Formula; Space group; Functional; Result
BiScSe3; P21/m; r2SCAN+rVV10; "closest Sc–Se contact distance 2.67 Å; closest Bi–Se contact distance 2.80 Å"
SrCu(CO3)2; P-1, no. 2; r²SCAN; "closest C–O contact distance 1.26 Å; closest Cu–O contact distance 1.94 Å; closest Sr–O contact distance 2.52 Å"
PbAlAtO6; P312, no. 149; r²SCAN; "closest Al–O contact distance 1.92 Å; closest At–O contact distance 2.00 Å; closest Pb–O contact distance 2.56 Å"
Sc6Zn2Al; Immm; r²SCAN; "minimum Zn–Zn interatomic distance 2.42 Å; closest Sc–Zn contact distance 2.68 Å; closest Sc–Al contact distance 2.91 Å"
GdCo5; P6/mmm, no. 191; r²SCAN; "minimum Co–Co interatomic distance 2.42 Å; closest Gd–Co contact distance 2.86 Å"
Nb12Sn3As; Pmmm, no. 47; r²SCAN; "minimum Nb–Nb interatomic distance 2.56 Å; closest Nb–As contact distance 2.86 Å; closest Nb–Sn contact distance 2.94 Å"
Sc3TaRu4; I4/mmm, no. 139; r²SCAN; "closest Sc–Ru contact distance 2.72 Å; closest Ta–Ru contact distance 2.72 Å"
Hf4ZrIn; C2/m, no. 12; r²SCAN; "minimum Hf–Hf interatomic distance 3.03 Å; closest Hf–In contact distance 3.12 Å; closest Hf–Zr contact distance 3.13 Å"
Sr6Ca2Co5Fe3O24; P1, no. 1; r2SCAN+U; "closest Co–O contact distance 1.77 Å; closest Fe–O contact distance 1.86 Å; closest Ca–O contact distance 2.38 Å; closest Sr–O contact distance 2.51 Å"
Sc2Hf3N4; P-3m1, no. 164; r²SCAN; "closest Hf–N contact distance 2.23 Å; closest Sc–N contact distance 2.23 Å"
Y3Mg2Au3Zn; Amm2; r²SCAN; "closest Mg–Au contact distance 2.73 Å; closest Au–Zn contact distance 2.74 Å; closest Y–Au contact distance 3.01 Å"
Ba3Cd2Sb4; C2/m, no. 12; r2SCAN+rVV10; "minimum Sb–Sb interatomic distance 2.82 Å; closest Cd–Sb contact distance 2.92 Å; closest Ba–Sb contact distance 3.45 Å"
Mo2O4(PO4); P2_12_12_1, no. 19; r2SCAN+U; "closest P–O contact distance 1.52 Å; closest Mo–O contact distance 1.80 Å"
Cs4CuSb2Br12; C2/m; r2SCAN+rVV10; "closest Cu–Br contact distance 2.49 Å; closest Sb–Br contact distance 2.64 Å; closest Cs–Br contact distance 3.77 Å"
ZrAuIn; F-43m; r²SCAN; "closest Au–In contact distance 2.80 Å; closest Zr–Au contact distance 2.80 Å"
LaYGa2Al2; P-3m1, no. 164; r²SCAN; "closest Ga–Al contact distance 2.48 Å; closest Y–Ga contact distance 3.21 Å; closest La–Al contact distance 3.35 Å"
BaAg2CuF6; P2_1/c, no. 14; r²SCAN; "closest Cu–F contact distance 1.89 Å; closest Ag–F contact distance 2.34 Å; closest Ba–F contact distance 2.56 Å"
C4H4O4Br2; C2/c, no. 15; r2SCAN+rVV10; "closest H–O contact distance 1.01 Å; closest C–H contact distance 1.09 Å; closest C–O contact distance 1.23 Å; closest C–Br contact distance 1.97 Å"
SrBi; P4/mmm, no. 123; r2SCAN+rVV10; closest Sr–Bi contact distance 3.56 Å
MnCr2V3(PO4)6; P1; r2SCAN+U; "closest P–O contact distance 1.49 Å; closest V–O contact distance 1.83 Å; closest Cr–O contact distance 2.02 Å; closest Mn–O contact distance 2.02 Å"
Sc2Cu2Sb; P4/mbm, no. 127; r²SCAN; "minimum Cu–Cu interatomic distance 2.39 Å; closest Cu–Sb contact distance 2.70 Å; closest Sc–Cu contact distance 2.79 Å"
Y2Pt6Si; C2/m, no. 12; r²SCAN; "closest Pt–Si contact distance 2.39 Å; closest Y–Pt contact distance 2.94 Å"
MgCoRh2; P4/mmm, no. 123; r²SCAN; "closest Co–Rh contact distance 2.56 Å; closest Mg–Rh contact distance 2.70 Å"
La2FeIn8; P4/mmm, no. 123; r²SCAN; "closest Fe–In contact distance 2.79 Å; minimum In–In interatomic distance 2.93 Å; closest La–In contact distance 3.34 Å"